Within r2SCAN, Na2TiO3 [I4122] is found to have a magnetic moment per atom of 0.00 μ_B/atom.

Within r2SCAN, Lu3ScPb2Po2 [R3m] is found to have a magnetic moment per atom of 0.00 μ_B/atom.

γ-TiAl [P4/mmm] was studied in PBEsol, where its magnetic moment per atom equals 0.00 μ_B/atom.

OsAsTe [Fdd2, No. 43] was studied in r2SCAN, where its magnetic moment per atom equals 0.00 μ_B/atom.

KCd4Pb [Cmcm] was studied in r2SCAN, where its magnetic moment per atom equals 0.00 μ_B/atom.

RaC4O4 [I41/a, No. 88] was studied in r2SCAN, where its magnetic moment per atom equals 0.00 μ_B/atom.

bismuth(III) iodide (BiI3) [P6322, No. 182] was studied in PBE, where its magnetic moment per atom equals 0.00 μ_B/atom.

wurtzite MnO [P63mc] was studied in r2SCANh, where its magnetic moment per atom equals 0.00 μ_B/atom.

Within r2SCAN+D4, ZrH3(BH4) [P63mc, No. 186] is found to have a magnetic moment per atom of 0.00 μ_B/atom.

Within r2SCAN+rVV10, YScCF2 [R-3m, No. 166] is found to have a magnetic moment per atom of 0.00 μ_B/atom.

Within r2SCAN, GdPt2Ga5 [Immm, No. 71] (remark: the magnetic order is undecided) is found to have a magnetic moment per atom of 0.00 μ_B/atom.

Zr5Sn2C3 [R-3m, No. 166] was studied in r2SCAN+rVV10, where its magnetic moment per atom equals 0.00 μ_B/atom.

Within r2SCAN, Zr6MoBi2 [P-62m, No. 189] is found to have a magnetic moment per atom of 0.00 μ_B/atom.

Within r2SCAN, NaPrPb6 [P63/mmc, No. 194] (remark: 4f moments left out) is found to have a magnetic moment per atom of 0.00 μ_B/atom.

Within r2SCAN, LiGdPdPb6 [R3m, No. 160] is found to have a magnetic moment per atom of 0.00 μ_B/atom.

MgGe2Sb2S2 [P-3m1] was studied in r2SCAN+rVV10, where its magnetic moment per atom equals 0.00 μ_B/atom.

K2LiRh [Fm-3m, No. 225] was studied in r2SCAN (remark: the magnetic order is undecided), where its magnetic moment per atom equals 0.01 μ_B/atom.

Within r2SCAN+rVV10, Li3AlAs2 [Ibam, No. 72] is found to have a magnetic moment per atom of 0.00 μ_B/atom.

Within r2SCAN+rVV10, Sr2BeP2 [P21/c, No. 14] is found to have a magnetic moment per atom of 0.00 μ_B/atom.

Mg2Ti3N5 [I41/a, No. 88] was studied in r2SCAN, where its magnetic moment per atom equals 0.00 μ_B/atom.

Mg2B2O5 [P-1] was studied in r2SCAN+rVV10, where its magnetic moment per atom equals 0.00 μ_B/atom.

Li3ZnNCl2 [R3m, No. 160] was studied in r2SCAN+D4, where its magnetic moment per atom equals 0.00 μ_B/atom.

Within r2SCAN, ScRh3B2 [C2/c] is found to have a magnetic moment per atom of 0.00 μ_B/atom.

SrAs2O6 [P-31m, No. 162] was studied in rev-vdW-DF2, where its magnetic moment per atom equals 0.00 μ_B/atom.

Ba3Pb2Ta2O12 [P4/mmm, No. 123] was studied in r2SCAN, where its magnetic moment per atom equals 0.00 μ_B/atom.

KHf2Se6 [Immm, No. 71] was studied in r2SCAN, where its magnetic moment per atom equals 0.00 μ_B/atom.

AgTaWO6 [Imm2, No. 44] was studied in r2SCAN, where its magnetic moment per atom equals 0.00 μ_B/atom.

Within r2SCAN, ordered Be3As0.5P1.5 [C2, No. 5] is found to have a magnetic moment per atom of 0.00 μ_B/atom.

Within r2SCAN, UPt2AlSi [P4/nmm, No. 129] is found to have a magnetic moment per atom of 0.00 μ_B/atom.

CaBeSiO4 [Cc, No. 9] was studied in r2SCAN, where its magnetic moment per atom equals 0.00 μ_B/atom.

Within r2SCAN+D4, AlN4Cl3 [C2/c, No. 15] is found to have a magnetic moment per atom of 0.00 μ_B/atom.

titanyl fluoride (TiOF2) [I41, No. 80] was studied in r2SCAN, where its magnetic moment per atom equals 0.00 μ_B/atom.